{"compound": "FrK2YbP2O8", "space_group": "P-3m1, #164", "method": "DFT-r2SCAN", "net magnetic moment [μB/atom]": 0.07}
{"compound": "Al4Ir5Fe", "space_group": "P4/mmm, #123", "method": "DFT-r2SCAN", "net magnetic moment [μB/atom]": 0.43}